NiCu5 [Amm2] by DFT-r2SCAN → mean atomic volume 11.2 Å^3/atom
NbMoSeTe₃ [P6̄m2], -1.5% uniaxial strain parallel to [11̄00] by r2SCAN+rVV10 → mean atomic volume 25.0 Å^3/atom
chromium titanium oxide CrTi₂₃O₄₈ [P1] by DFT-r2SCAN → mean atomic volume 11.9 Å^3/atom
La₂B₃Br [P6̄m2] by DFT-r2SCAN → mean atomic volume 19.0 Å^3/atom